DFT results

1. YCo2Zn4 (I4/mmm): DFT-r2SCAN shear modulus 60.2 GPa, E-modulus 153 GPa, negative ratio of transverse to axial strain 0.27, D_calc 7.57 g cm⁻³, bulk modulus (K) 112 GPa, A^U 0.50